DFT-HSE06 predicts that Y_Al in a-Al28.57Mg14.29O57.14 (remark: this method failed its lab check; a learned potential made the glass; the carrier often lies away from the defect) has a standard deviation over sites of the +1/0 transition level above the valence band edge of 0.34 eV.
DFT-HSE06 gives orthorhombic Tl2Pt3S4 (Fddd) a calculated minimum direct energy gap of 1.69 eV.
DFT-HSE06 predicts that H_i in trigonal Ag2InAlO4 (P-3m1) has a (1+/0) defect level above the top of the valence band of 1.99 eV and a (1+/0) defect level below the bottom of the conduction band of 0.06 eV.
r²SCAN with HSE06 band edges predicts that Sb on Ge's site in BaAl2Ge2O8 (C2/c) (site 8f at 0.08 0.37 0.52) has a (1+/0) defect level above the top of the valence band of 3.73 eV, a (1+/0) defect level below the bottom of the conduction band of 2.20 eV, a (0/1-) defect level above the top of the valence band of 4.12 eV and a (0/1-) defect level below the bottom of the conduction band of 1.81 eV.
r²SCAN+rVV10 gives orthorhombic ordered Mg0.75Zn0.25S (Pmn2_1) a total magnetic moment per atom of 0.0 Bohr magnetons per atom.
DFT-r2SCAN gives tetragonal LaMnCuSi2 (I-4m2) a real part of the relative permittivity at 633 nm of 5.8 and an imaginary permittivity ε″ at 633 nm of 20.
DFT-r2SCAN gives Pd4InBi (C2/m) an avg. Bader vol. (Pd) of 17.5 Å^3, an avg. Bader vol. (In) of 15.3 Å^3 and an avg. Bader vol. (Bi) of 20.7 Å^3.
r²SCAN+rVV10 predicts that rhombohedral Rb4Zr5O12 (R-3) has a formation energy ΔEcp relative to the most competing phases of 54 meV per atom.